Q: What does DFT-PBEsol give for hexagonal B₂Hf?
A: The unit-cell volume is 29.19 Å³ and the number of formula units Z is 1.

Task: estimate the r2SCAN+U+rVV10 result for BaBr₈Co₂Cs (P-1).
Answer: volume of the conventional unit cell (Z = 1) 424.1 Å³

Q: What does revPBE give for rhombohedral S (R-3) (remark: it relaxed far from the starting structure)?
A: The cell volume (hexagonal axes, 18 atoms) is 1109 Å³.

Task: estimate the BEEF-vdW result for CSnZr₂ MAX phase (P6₃/mmc).
Answer: unit cell volume (Z = 2) 145.8 Å³ and volume per atom 18.22 Å³

Task: estimate the MACE-MPA-0 (machine-learned potential) result for FeLa₄MnRu₂Si₄ (I-42m).
Answer: conventional cell volume (24 atoms) 506.0 Å³

Q: What does DFT-HSE06 give for CaIn₂Te₄ (I422)?
A: The unit-cell volume is 479.7 Å³ and the number of formula units Z is 2.

Task: estimate the r2SCAN0 result for B₂O₃-I.
Answer: unit-cell volume 135.0 Å³ and number of atoms in the cell 15

Task: estimate the DFT-r2SCAN result for HfZr4Fe5 (P4/mmm).
Answer: unit cell volume 159.8 Å³, number of formula units Z 1 and volume per atom 15.98 Å³

Task: estimate the r2SCAN+SOC result for RbKAuAs (Ama2).
Answer: volume of the conventional unit cell 499.5 Å³ and number of formula units Z 4

Q: What does MS0 give for antiperovskite Cr3GaN (Pm-3m)?
A: The unit-cell volume (5 atoms) is 54.91 Å³.

Q: What does DFT (LDA) give for Be (P6₃/mmc)?
A: The volume of the unit cell (2 atoms) is 15.27 Å³.

Task: estimate the DFT-r2SCAN result for LaCu10Ag (Pmmm).
Answer: unit-cell volume (Z = 1) 172.9 Å³

Task: estimate the PET-OMat-S+D3(BJ) (machine-learned potential) result for Hf₂S₅Se₅Sn₃ (P3m1).
Answer: unit cell volume (Z = 1) 356.8 Å³

Task: estimate the DFT-r2SCAN result for InN₅Y₄ (R-3m).
Answer: unit cell volume (hexagonal axes, Z = 3) 426.8 Å³ and volume per atom 14.23 Å³

Q: What does DFT-r2SCAN give for AlNbC2 (R-3m)?
A: The unit cell volume (hexagonal axes, 12 atoms) is 125.8 Å³ and the volume per atom is 10.48 Å³.

Task: estimate the DFT-HSE06 result for cubic CNb.
Answer: cell volume V 88.28 Å³ and number of atoms in the cell 8

Task: estimate the r2SCAN+U result for Al₃MoO₆ (Pna2₁).
Answer: volume of the unit cell (40 atoms) 405.2 Å³

Task: estimate the r2SCAN+D3(BJ) result for C2H4N2Te2 (P21/c).
Answer: cell volume V (Z = 2) 319.1 Å³

Q: What does PET-OMat-S+D3(BJ) (machine-learned potential) give for AlLuO₃ (C2/m)?
A: The cell volume is 224.5 Å³ and the number of atoms in the cell is 20.

Task: estimate the r2SCAN+D3(BJ) result for AlI₆Rh (C2).
Answer: conventional cell volume (16 atoms) 546.2 Å³ and volume per atom 34.14 Å³

Q: What does DFT-r2SCAN give for Ag₃GeO₄ (C2)?
A: The conventional cell volume (Z = 2) is 233.4 Å³.

Q: What does PET-OMAD-S (machine-learned potential) give for CHfNb (R3m)?
A: The cell volume (hexagonal axes, Z = 3) is 134.3 Å³ and the volume per atom is 14.92 Å³.

Task: estimate the DFT-PBE result for Bi₃La₂U (C2/m).
Answer: volume of the unit cell (24 atoms) 848.9 Å³

Q: What does DFT-r2SCAN give for AuSn2Sb (R-3m)?
A: The unit-cell volume (hexagonal axes, Z = 3) is 309.2 Å³.